Q: What does r2SCAN meta-GGA give for Nb5Ga3B (P63/mcm)?
A: The rigidity modulus is 127 GPa, the E-modulus is 311 GPa, the Poisson's ratio is 0.22, the theoretical density is 8.12 g cm⁻³, the bulk modulus B is 185 GPa and the universal elastic anisotropy index is 0.00.

Task: estimate the r2SCAN meta-GGA result for BaPdP2O7 (Pnma).
Answer: rigidity modulus 22.3 GPa, E-modulus 54.7 GPa, Poisson's ratio 0.23, theoretical density 4.32 g cm⁻³, bulk modulus B 30.6 GPa and universal elastic anisotropy index 0.91

Task: estimate the r²SCAN+rVV10 result for MoBS3 (P-3m1).
Answer: rigidity modulus 42 GPa and E-modulus 102 GPa

Q: What does r2SCAN meta-GGA give for Y2MnAlC (P4/mmm)?
A: The rigidity modulus is 66.2 GPa, the E-modulus is 159 GPa, the Poisson's ratio is 0.20, the theoretical density is 4.65 g cm⁻³, the bulk modulus B is 87.8 GPa and the universal elastic anisotropy index is 0.52.

Q: What does r²SCAN+rVV10 give for CuBTe2 (I-42d)?
A: The rigidity modulus is 47 GPa and the E-modulus is 118 GPa.

Q: What does r2SCAN meta-GGA give for Dy3Zn11 (Immm)?
A: The rigidity modulus is 44.0 GPa, the E-modulus is 113 GPa, the Poisson's ratio is 0.28, the theoretical density is 8.28 g cm⁻³, the bulk modulus B is 86.3 GPa and the universal elastic anisotropy index is 1.1.

Q: What does r2SCAN meta-GGA give for MgNi3B2 (Cccm)?
A: The rigidity modulus is 110 GPa and the E-modulus is 280 GPa.

Task: estimate the r²SCAN+rVV10 result for CsAuO (I4/mmm).
Answer: rigidity modulus 11.3 GPa, E-modulus 30.0 GPa, Poisson's ratio 0.33, theoretical density 7.35 g cm⁻³, bulk modulus B 29.7 GPa and universal elastic anisotropy index 1.6
Experiment gives CsAuO (tetragonal, KAgO type, I-4) a density of 7.21 g/cm³ (X-ray).

Task: estimate the r2SCAN meta-GGA result for BaMg3Al (P21/m).
Answer: rigidity modulus 17.6 GPa, E-modulus 43.6 GPa, Poisson's ratio 0.24, theoretical density 2.74 g cm⁻³, bulk modulus B 26.5 GPa and universal elastic anisotropy index 1.9

Task: estimate the r²SCAN+rVV10 result for La2Sb (P4/nmm).
Answer: rigidity modulus 31.1 GPa, E-modulus 78.3 GPa, Poisson's ratio 0.26, theoretical density 6.72 g cm⁻³, bulk modulus B 53.6 GPa and universal elastic anisotropy index 0.19
In experiments on La2Sb (I4/mmm), the density is 6.87 g/cm³ (298 K, X-ray density).

Task: estimate the r2SCAN meta-GGA result for TaOsC (P4/nmm).
Answer: rigidity modulus 207 GPa and E-modulus 518 GPa

Q: What does r²SCAN+U give for NiV2O6 (C2/m)?
A: The rigidity modulus is 40.1 GPa, the E-modulus is 99.6 GPa, the Poisson's ratio is 0.24, the theoretical density is 4.29 g cm⁻³, the bulk modulus B is 32.6 GPa and the universal elastic anisotropy index is 5.2.